Simulation summary

GaZnCuRh (Pmmm) by r2SCAN meta-GGA → lightness in the CIE L*a*b* color space 69, CIE a* 14, yellowness (b*) -1, chroma in the CIE L*a*b* colour space 14
La4RhAgAu2 (R-3m) by r2SCAN meta-GGA → lightness in the CIE L*a*b* color space 77, CIE a* -1, yellowness (b*) 2, chroma in the CIE L*a*b* colour space 2
Ba2AgAl3Sn4 (P-4m2) by r2SCAN meta-GGA → lightness in the CIE L*a*b* color space 80, CIE a* 0.00, yellowness (b*) -1, chroma in the CIE L*a*b* colour space 1
ZnRhMg2 (Pm) by r2SCAN meta-GGA → lightness in the CIE L*a*b* color space 77, CIE a* -1, yellowness (b*) 6, chroma in the CIE L*a*b* colour space 6
AuPtAgO4 (Imma) by r2SCAN meta-GGA → lightness in the CIE L*a*b* color space 58, CIE a* 1, yellowness (b*) -9, chroma in the CIE L*a*b* colour space 9
YbIrSn (P-62m) by r2SCAN meta-GGA → lightness in the CIE L*a*b* color space 77, CIE a* 2, yellowness (b*) 6, chroma in the CIE L*a*b* colour space 6
CuTa3 (Cmmm) by r2SCAN meta-GGA → lightness in the CIE L*a*b* color space 80, CIE a* 6, yellowness (b*) 8, chroma in the CIE L*a*b* colour space 9
TiPtCuAu (I-4m2) by r2SCAN meta-GGA → lightness in the CIE L*a*b* color space 80, CIE a* -2, yellowness (b*) 2, chroma in the CIE L*a*b* colour space 3